[r2SCAN+D3(BJ)-ATM] HfCaO₃ in R-3, #148: volume of the unit cell (hexagonal axes) = 401.9 Å³, number of atoms in the cell = 30
[r2SCAN+U] VUNaO₅ in C2/c, #15: unit-cell volume = 475.2 Å³, number of atoms in the cell = 32
[DFT-r2SCAN] HfZr4Rh in C2/m: unit cell volume (Z = 2) = 251.8 Å³
[MS2] SnIrHfLi in F-43m, #216: conventional cell volume (16 atoms) = 260.3 Å³
[r2SCAN+D3(BJ)] Hf7ZrAl4 in Cm: unit-cell volume = 481.1 Å³, number of formula units Z = 2, volume per atom = 20.04 Å³
[r2SCAN0] Cu₂CsI₃ in Cmcm, #63: cell volume (24 atoms) = 865.7 Å³
[DFT-r2SCAN] CuPt-ordered GaAs₀.₅Sb₀.₅: volume of the conventional unit cell (hexagonal axes, 12 atoms) = 309.6 Å³
[vdW-DF-C09] YSeCl in F-43m, #216: cell volume = 297.1 Å³, number of formula units Z = 4, volume per atom = 24.75 Å³
[DFT-HSE06] Ir4Rh6NiPt3 in P1: volume of the unit cell (Z = 1) = 193.0 Å³
[r2SCAN+U] PdFeCa₂O₆ in P2₁/c, #14: unit cell volume (20 atoms) = 223.4 Å³
[DFT-PBEsol] GaZr₂Sb₃ in P-4m2, #115: unit cell volume (Z = 1) = 131.3 Å³
[MACE-MPA-0 (machine-learned potential)] ordered BaCu₂Te₀.₂₅Se₁.₇₅ in Pm, #6: volume of the conventional unit cell (20 atoms) = 460.5 Å³, volume per atom = 23.02 Å³
[MACE-MPA-0 (machine-learned potential)] NiAsP in Pca2₁, #29: unit cell volume = 178.4 Å³, number of atoms in the cell = 12, volume per atom = 14.87 Å³
[r2SCAN+rVV10] MoCu₂O₄ in Fddd, #70: cell volume (Z = 8) = 776.7 Å³
[DFT-r2SCAN] MgCd3B4O10 in P1: conventional cell volume = 193.1 Å³, number of formula units Z = 1
[AM05] Cu₄AuZr in F-43m, #216: unit-cell volume (Z = 4) = 325.7 Å³
[DFT-r2SCAN] Fe₅Si₃ in Cmmm, #65: conventional cell volume (16 atoms) = 166.0 Å³
[DFT-PBEsol] RbSbF₄ in C2, #5: unit-cell volume (12 atoms) = 232.6 Å³
[rev-vdW-DF2] ordered Hf₀.₅Ti₀.₅SeTe in P3m1, #156: unit cell volume = 159.2 Å³, number of atoms in the cell = 6
[DFT-PBEsol] SnSrCl₆ in Fm-3m, #225: conventional cell volume = 1181 Å³, number of formula units Z = 4, volume per atom = 36.91 Å³
[DFT-r2SCAN] Co₃Fe₁₃ in P4/mmm, #123: conventional cell volume = 184.1 Å³, number of formula units Z = 1, volume per atom = 11.51 Å³
[DFT-r2SCAN] Al₄PtCoRh₂ in R-3m, #166 (remark: doubtful): volume of the unit cell (hexagonal axes, 24 atoms) = 316.4 Å³, volume per atom = 13.18 Å³
[SevenNet-l3i5 (machine-learned potential)] Mg₃Cd₃TeS₃Se₂ in Cm, #8: cell volume V = 661.5 Å³, number of formula units Z = 2
[MACE-MPA-0 (machine-learned potential)] InAgSe₂ in P3m1, #156: unit cell volume (Z = 1) = 117.2 Å³